Simulation summary

Within SevenNet-0 (machine-learned potential), zinc metastannate (ZnSnO3) in C2/m is found to have a cell volume (Z = 4) of 254.9 Å³ and a volume per atom of 12.75 Å³.

Within HSE06, La3Ga5ZrO14 in P321 is found to have a unit-cell volume (23 atoms) of 308.2 Å³ and a volume per atom of 13.40 Å³.

Within r2SCAN, NbO(AsO4) in P21/c is found to have a unit cell volume (Z = 4) of 384.2 Å³.

CoTe5 in P2/m was studied in r2SCAN (remark: doubtful), where its unit cell volume equals 179.1 Å³, its number of atoms in the cell equals 6 and its volume per atom equals 29.85 Å³.

Within r2SCAN, lutetium dodecaboride (LuB12) in Fm-3m is found to have a unit-cell volume of 412.9 Å³ and a number of atoms in the cell of 52.

HgZn3S4 in P3m1 was studied in PBE, where its cell volume equals 174.0 Å³ and its number of formula units Z equals 1.

Within r2SCAN+U, La2NiIrO6 in P2_1/c is found to have a unit cell volume of 248.8 Å³, a number of formula units Z of 2 and a volume per atom of 12.44 Å³.

Cu2MgSiS2Te2 in Fmm2 was studied in PBEsol, where its volume of the unit cell (Z = 4) equals 711.3 Å³ and its volume per atom equals 22.23 Å³.

Within WC, TaZr3C4 in Pm-3m is found to have a conventional cell volume of 98.32 Å³ and a number of atoms in the cell of 8.

Sc2TiZnN in P4/mmm was studied in PBEsol, where its conventional cell volume equals 76.99 Å³ and its number of formula units Z equals 1.

Within r2SCAN+SOC, Nb6AlSn in Pm-3 is found to have a volume of the conventional unit cell of 144.2 Å³, a number of atoms in the cell of 8 and a volume per atom of 18.02 Å³.

Within PET-MAD-S 1.6 (machine-learned potential), Li2ClF in P4/mmm is found to have a unit cell volume (Z = 1) of 51.50 Å³ and a volume per atom of 12.88 Å³.

MgAl2ZrO6 in R32 was studied in MACE-MPA-0 (machine-learned potential), where its volume of the conventional unit cell (hexagonal axes, Z = 3) equals 290.9 Å³.

La2Co2PbSi in P4mm was studied in r2SCAN, where its cell volume V (Z = 1) equals 138.6 Å³.

NaEu4B3N6 in Im-3m was studied in PBE+U, where its volume of the unit cell (28 atoms) equals 430.6 Å³.

ZrCoGe in Pnma was studied in PBEsol, where its unit cell volume (12 atoms) equals 180.4 Å³.